First-principles data

[PET-OMat-S (machine-learned potential)] MoO9W2 in Cmmm, no. 65: volume of the unit cell = 372.0 Å³, number of formula units Z = 2
[PBE+D3(BJ)] MoS4V in P-6m2, no. 187: volume of the unit cell (6 atoms) = 101.2 Å³
[r2SCAN+U] Mo3O8 in C2/m, no. 12: volume of the unit cell (Z = 2) = 345.6 Å³, volume per atom = 15.71 Å³
[AM05] gamma-InSe (remark: it relaxed far from the starting structure): volume of the unit cell (hexagonal axes, Z = 6) = 553.4 Å³, volume per atom = 46.12 Å³
[PBE] BaMnS3 in P63/mmc: volume of the unit cell = 222.4 Å³, number of atoms in the cell = 10
[r2SCAN+rVV10] Ge8MgTe2 in P-3m1, no. 164: volume of the unit cell = 272.6 Å³, number of atoms in the cell = 11, volume per atom = 24.78 Å³
[PBEsol] AgCuGa2Se4 in I-42m, no. 121: volume of the unit cell (Z = 2) = 365.9 Å³
[SevenNet-0 (machine-learned potential)] Ba3Nb2O9Sr in P-3m1, no. 164: volume of the unit cell (15 atoms) = 246.3 Å³
[r2SCAN+rVV10] As2Te2Se in P21/c: volume of the unit cell = 579.6 Å³, number of formula units Z = 4
[r2SCAN] CrPd6V2 in Fmmm, no. 69: volume of the unit cell (36 atoms) = 525.2 Å³
[r2SCAN+rVV10] Ga4Te5 in R32, no. 155: volume of the unit cell (hexagonal axes) = 3253 Å³, number of formula units Z = 12
[r2SCAN+U] CrF6GaRb2 in Fm-3m, no. 225: volume of the unit cell = 667.6 Å³, number of atoms in the cell = 40, volume per atom = 16.69 Å³
[PBEsol] Al2As7Ga2In3 in I-4m2, no. 119: volume of the unit cell (Z = 2) = 699.1 Å³, volume per atom = 24.97 Å³
[PBEsol] ilmenite-type O3SnZn in R-3, no. 148: volume of the unit cell (hexagonal axes) = 343.6 Å³, number of atoms in the cell = 30, volume per atom = 11.45 Å³
[LDA] Ag2IrSc3 in P-3m1, no. 164: volume of the unit cell = 105.1 Å³, number of atoms in the cell = 6, volume per atom = 17.52 Å³
[PET-MAD-S 1.6 (machine-learned potential)] Cs2InScS4 in P-3m1: volume of the unit cell (Z = 1) = 211.4 Å³
[r2SCAN+U] AuLaO4Ru in Pmc2_1, no. 26: volume of the unit cell = 965.3 Å³, number of atoms in the cell = 70, volume per atom = 13.79 Å³
[BEEF-vdW] Ti2TaAl9 in Fmmm: volume of the unit cell = 761.4 Å³, number of formula units Z = 4
[PBEsol] Na2Rb2SSe in P4mm, no. 99: volume of the unit cell = 189.1 Å³, number of formula units Z = 1, volume per atom = 31.51 Å³
[N12] CoIrMo2 in I4/mmm, no. 139: volume of the unit cell = 109.3 Å³, number of atoms in the cell = 8
[CHGNet 0.3.0 (machine-learned potential)] Sr3HfZr2O9 in P4/mmm: volume of the unit cell (Z = 1) = 219.2 Å³, volume per atom = 14.61 Å³
[r2SCAN+rVV10] RbPrSe4 in C2: volume of the unit cell (Z = 2) = 370.4 Å³
[r2SCAN+rVV10] CuAl2SbO6 in P-1: volume of the unit cell (80 atoms) = 810.4 Å³
[r2SCAN] NiGaGe in P4/nmm: volume of the unit cell (Z = 2) = 86.72 Å³
[r2SCAN] AlGa3AsSb3 in Cm: volume of the unit cell = 440.4 Å³, number of atoms in the cell = 16, volume per atom = 27.53 Å³
[PBE] S3SbTl in Pnma, no. 62: volume of the unit cell = 516.9 Å³, number of atoms in the cell = 20, volume per atom = 25.84 Å³
[PBE] Ag5Ba in P6/mmm, no. 191: volume of the unit cell = 147.5 Å³, number of formula units Z = 1
[SevenNet-l3i5 (machine-learned potential)] Cu3GeSr2 in R-3m, no. 166: volume of the unit cell (hexagonal axes) = 361.3 Å³, number of atoms in the cell = 18
[r2SCAN] Cu2LiS4V in P-42m, no. 111: volume of the unit cell = 170.7 Å³, number of formula units Z = 1, volume per atom = 21.34 Å³
[PBE] AlCo8Zr3 in R3m, no. 160: volume of the unit cell (hexagonal axes, Z = 3) = 480.2 Å³
[r2SCAN] LuSiO in R-3m: volume of the unit cell (hexagonal axes, 18 atoms) = 293.5 Å³
[r2SCAN] Mn5Ni2Ti2VZr2 in Cm, no. 8: volume of the unit cell = 362.2 Å³, number of atoms in the cell = 24